Computed values

Task: estimate the r²SCAN+U result for ZnMnCr2F8 [C2/m].
Answer: vibrational entropy (50 K) 23 J/(mol K), vibrational entropy (100 K) 85 J/(mol K), vibrational entropy (200 K) 210 J/(mol K), vibrational entropy (298 K) 306 J/(mol K), vibrational entropy (600 K) 499 J/(mol K) and vibrational entropy (1000 K) 648 J/(mol K)

Task: estimate the DFT (r2SCAN) result for Pd4AlSi [Pnma].
Answer: energy above hull 35 meV/atom, cohesive energy 4.83 eV/atom, states at Fermi level 0.29 per eV per atom, unenhanced Sommerfeld coefficient 4.08 mJ/(mol K²) and density 9.13 g/cm³

Task: estimate the DFT (r2SCAN) result for SrTi2N3 [Immm].
Answer: energy above hull 48 meV/atom, cohesive energy 5.93 eV/atom, states at Fermi level 0.36 per eV per atom, unenhanced Sommerfeld coefficient 5.04 mJ/(mol K²) and density 4.98 g/cm³

Q: What does DFT (r2SCAN) give for Sc2MnSn2 [C2/m]?
A: The energy above hull is 60 meV/atom, the cohesive energy is 4.06 eV/atom, the states at Fermi level is 0.43 per eV per atom, the unenhanced Sommerfeld coefficient is 5.05 mJ/(mol K²), the density is 5.76 g/cm³ and the formation energy with spin-orbit coupling is -0.504 eV/atom.